According to r2SCAN, with independent particles, monoclinic W2CoNi4 in C2/m (gap: HSE06, wavelength: 365, period: 100, width: 30, height: 150) has a film n at 365 nm of 3.09 and a film extinction coefficient at 365 nm of 3.96.
According to r2SCAN with the gap of G0W0@r2SCAN, with independent particles, NiO2 in C2/m (gap: G0W0, wavelength: 365, period: 100, width: 30, height: 150) has a film n at 365 nm of 3.07 and a film extinction coefficient at 365 nm of 2.70.